{"compound": "Y5Ga2Ge2", "space_group": "Cmce", "method": "r2SCAN", "energy above hull [meV/atom]": 44, "cohesive energy [eV/atom]": 4.61, "states at Fermi level [per eV per atom]": 0.63, "unenhanced Sommerfeld coefficient [mJ/(mol K²)]": 13.41, "density [g/cm³]": 5.44}
{"compound": "FeCoAl2", "space_group": "P4/mmm", "method": "r2SCAN", "energy above hull [meV/atom]": 44, "cohesive energy [eV/atom]": 4.49, "states at Fermi level [per eV per atom]": 0.44, "unenhanced Sommerfeld coefficient [mJ/(mol K²)]": 4.12, "density [g/cm³]": 5.95}
{"compound": "CoIr3Si2", "space_group": "Pmc2_1", "method": "r2SCAN", "energy above hull [meV/atom]": 108, "cohesive energy [eV/atom]": 6.36, "states at Fermi level [per eV per atom]": 0.60, "unenhanced Sommerfeld coefficient [mJ/(mol K²)]": 8.46, "density [g/cm³]": 14.74, "formation energy with spin-orbit coupling [eV/atom]": -0.438}
{"compound": "MgCuGa", "space_group": "P-62m", "method": "r2SCAN", "energy above hull [meV/atom]": 60, "cohesive energy [eV/atom]": 2.98, "states at Fermi level [per eV per atom]": 0.27, "unenhanced Sommerfeld coefficient [mJ/(mol K²)]": 1.92, "density [g/cm³]": 5.66}
{"compound": "SrNi2GeAs", "space_group": "I4mm", "method": "r2SCAN", "energy above hull [meV/atom]": 38, "cohesive energy [eV/atom]": 4.21, "states at Fermi level [per eV per atom]": 0.62, "unenhanced Sommerfeld coefficient [mJ/(mol K²)]": 7.35, "density [g/cm³]": 6.61}
{"compound": "SrNi2Al9", "space_group": "P6/mmm", "method": "PBEsol+DMFT", "electronic heat capacity coefficient γ [mJ/(mol K²)]": 9.60}
{"compound": "RuZn3", "space_group": "I4/mmm", "method": "r2SCAN", "vibrational entropy (50 K) [J/(mol K)]": 10.0, "vibrational entropy (100 K) [J/(mol K)]": 41.6, "vibrational entropy (200 K) [J/(mol K)]": 96.0, "vibrational entropy (298 K) [J/(mol K)]": 132.8, "vibrational entropy (600 K) [J/(mol K)]": 200.4, "vibrational entropy (1000 K) [J/(mol K)]": 251.2}
{"compound": "TiFe2Pd6", "space_group": "Fmmm", "method": "r2SCAN", "energy above hull [meV/atom]": 65, "cohesive energy [eV/atom]": 4.60, "states at Fermi level [per eV per atom]": 0.50, "unenhanced Sommerfeld coefficient [mJ/(mol K²)]": 10.53, "density [g/cm³]": 10.06}
{"compound": "ScPtP", "space_group": "P-6m2", "method": "r2SCAN", "energy above hull [meV/atom]": 18, "cohesive energy [eV/atom]": 5.70, "states at Fermi level [per eV per atom]": 0.37, "unenhanced Sommerfeld coefficient [mJ/(mol K²)]": 2.64, "density [g/cm³]": 8.84, "formation energy with spin-orbit coupling [eV/atom]": -1.329}
{"compound": "B2 YZn", "space_group": "Pm-3m", "method": "r2SCAN", "isochoric heat capacity (50 K) [J/(mol K)]": 23.0, "isochoric heat capacity (100 K) [J/(mol K)]": 39.8, "isochoric heat capacity (200 K) [J/(mol K)]": 47.0, "isochoric heat capacity (298 K) [J/(mol K)]": 48.6, "isochoric heat capacity (600 K) [J/(mol K)]": 49.6, "isochoric heat capacity (1000 K) [J/(mol K)]": 49.8}
{"compound": "Y3NiIn3Sn2(10-10) surface", "space_group": "P-62m", "system": "6.5 Å film", "method": "PBEsol+DMFT", "electronic heat capacity coefficient γ [mJ/(mol K²)]": 12.492}
{"compound": "Sc2InSe", "space_group": "P63/mmc", "method": "PBEsol, harmonic", "ratio of the lowest phonon gap's upper edge to its lower (1 if there is no gap) by PBEsol": 1.07, "zero-point energy by PBEsol [meV per atom]": 30.2, "vibrational entropy at 298 K by PBEsol [J/(mol K)]": 144.4}
{"compound": "β-AlGaO3", "method": "r2SCAN", "mean linear thermal expansion coefficient at 300 K [10⁻⁶/K]": 4.607, "mean Grüneisen parameter at 300 K": 0.954, "heat capacity at constant pressure at 300 K [J/(mol K)]": 85.45, "entropy at 298.15 K [J/(mol K)]": 71.25}
{"compound": "Co6RuNi", "space_group": "Pmm2", "method": "PBEsol+DMFT", "electronic heat capacity coefficient γ [mJ/(mol K²)]": 100.40}
{"compound": "Co2Pt2Ni", "space_group": "Imm2", "method": "PBEsol+DMFT", "electronic heat capacity coefficient γ [mJ/(mol K²)]": 84.10}
{"compound": "LaRuIrB2", "space_group": "I-4m2", "method": "PBEsol+DMFT", "electronic heat capacity coefficient γ [mJ/(mol K²)]": 2.595}